Calculated properties

B3LYP predicts that Ga32O47Se (C2) has a magnetic moment per formula unit of 0.00 μB.

r²SCAN+U gives Cu3MgFe2O8 (R-3m) a magnetic moment per formula unit of 5.00 μB.

PBEsol predicts that Y2BiTaO7 (C2221) has a magnetic moment per formula unit of 0.00 μB.

r2SCAN gives Ba2CuInS4 (P21/m) a magnetic moment per formula unit of 0.00 μB.

r²SCAN+rVV10 predicts that CuMgO2 (C2/m) has a magnetic moment per formula unit of 0.00 μB.

r²SCAN+rVV10 gives Cs2Ge2Se5 (P-43m) a magnetic moment per formula unit of 0.00 μB.

r2SCAN predicts that orthorhombic ZnGeN2 has a magnetic moment per formula unit of 0.00 μB.

AM05 predicts that Nb2Co2CuAg (Pmma) (remark: another spin order may be lower) has a magnetic moment per formula unit of 0.92 μB.

PBE gives Co6SnGeSi (P-6) (remark: another spin order may be lower) a magnetic moment per formula unit of 4.96 μB.

r2SCAN predicts that Co4Pt (I4/m) has a magnetic moment per formula unit of 8.07 μB.

r²SCAN+U gives MnAs2O4 (P21) a magnetic moment per formula unit of 0.00 μB.

r2SCAN gives Li5GeN3 (Cc) a magnetic moment per formula unit of 0.00 μB.